When Pd6Au3Te [P21/m] is calculated with r2SCAN meta-GGA, the density of states at the Fermi energy is 0.40 per eV per atom. We ran r2SCAN meta-GGA on intermetallic ZrCuZn5 [P4/mmm] and found that its density of states at the Fermi energy is 0.41 per eV per atom. We ran r2SCAN meta-GGA on Pt6AuAl [P4/mmm] and found that its density of states at the Fermi energy is 1.01 per eV per atom. We ran r2SCAN meta-GGA on intermetallic La2YAu3 [Cmmm] and found that its density of states at the Fermi energy is 0.73 per eV per atom. When the platinum silicide Pt8Si [I4/mmm] is calculated with r2SCAN meta-GGA, the density of states at the Fermi energy is 1.06 per eV per atom. We ran r2SCAN meta-GGA on the titanium phosphide TiP2 [P4/nmm] and found that its density of states at the Fermi energy is 0.40 per eV per atom. We ran r2SCAN meta-GGA on intermetallic Nb3Mo4 [I4/mmm] and found that its density of states at the Fermi energy is 0.54 per eV per atom. We ran r2SCAN meta-GGA on intermetallic V4NiRu5 [P4/mmm] and found that its density of states at the Fermi energy is 0.78 per eV per atom. When the silver manganese selenide AgMn2Se4 [P2/m] is calculated with r2SCAN meta-GGA, the density of states at the Fermi energy is 0.31 per eV per atom. We ran r2SCAN meta-GGA on intermetallic Ta6Mo5Ni [Immm] and found that its density of states at the Fermi energy is 0.54 per eV per atom. We ran r2SCAN meta-GGA on intermetallic VAl14 [P42/mnm] and found that its density of states at the Fermi energy is 0.42 per eV per atom. We ran r2SCAN meta-GGA on intermetallic HfCo4Pd [F-43m] and found that its density of states at the Fermi energy is 1.07 per eV per atom. We ran r2SCAN meta-GGA on the lanthanum zinc silicide La2Zn2Si3 [Cmcm] and found that its density of states at the Fermi energy is 0.35 per eV per atom. We ran r2SCAN meta-GGA on intermetallic HfIn3 [I4/mmm] and found that its density of states at the Fermi energy is 0.30 per eV per atom. When LiNb2OTe4Cl10 [P1] is calculated with r²SCAN+rVV10, the density of states at the Fermi energy is 0.22 per eV per atom. When the strontium lanthanum yttrium selenide SrLa4Y3Se8 [R-3m] is calculated with r²SCAN+rVV10, the density of states at the Fermi energy is 0.55 per eV per atom. When CaLaAu4Zn2 [P4/mmm] is calculated with r2SCAN meta-GGA, the density of states at the Fermi energy is 0.46 per eV per atom. We ran r2SCAN meta-GGA on the copper zinc aluminum sulfide Cu2ZnAlS4 [I-42m] and found that its density of states at the Fermi energy is 0.52 per eV per atom. We ran r2SCAN meta-GGA on intermetallic Mg6MnRh5 [Cmmm] and found that its density of states at the Fermi energy is 0.33 per eV per atom. We ran r2SCAN meta-GGA on Hf2InN [R-3m] and found that its density of states at the Fermi energy is 0.35 per eV per atom. When the strontium zinc germanide Sr2Zn5Ge3 [Ibam] is calculated with r2SCAN meta-GGA, the density of states at the Fermi energy is 0.25 per eV per atom. When Sc2MgPd4Al [R-3m] is calculated with r2SCAN meta-GGA, the density of states at the Fermi energy is 0.52 per eV per atom. We ran r2SCAN meta-GGA on the titanium niobium antimonide Ti5NbSb2 [P-4m2] and found that its density of states at the Fermi energy is 0.63 per eV per atom. We ran r2SCAN meta-GGA on SrPt [Pnma] and found that its density of states at the Fermi energy is 0.077 per eV per atom. When intermetallic LaInGa [P3m1] is calculated with r2SCAN meta-GGA, the density of states at the Fermi energy is 0.49 per eV per atom. When intermetallic Sr2Rh4InBi3 [P-4m2] is calculated with r2SCAN meta-GGA, the density of states at the Fermi energy is 0.65 per eV per atom. We ran r2SCAN meta-GGA on intermetallic HfZrZn [I4mm] and found that its density of states at the Fermi energy is 0.72 per eV per atom. We ran r2SCAN meta-GGA on the calcium molybdenum ruthenium phosphide CaMoRuP2 [I-4m2] and found that its density of states at the Fermi energy is 0.50 per eV per atom. We ran r2SCAN meta-GGA on the protactinium carbide PaC2 [I4/mmm] and found that its density of states at the Fermi energy is 0.79 per eV per atom. We ran r2SCAN meta-GGA on Mg15Co [P-6m2] and found that its density of states at the Fermi energy is 0.35 per eV per atom. When the nickel gallium arsenide Ni12GaAs3 [P4/mmm] is calculated with r2SCAN meta-GGA, the density of states at the Fermi energy is 0.60 per eV per atom. We ran r2SCAN meta-GGA on La6C2O2N [C2/m] and found that its density of states at the Fermi energy is 0.33 per eV per atom.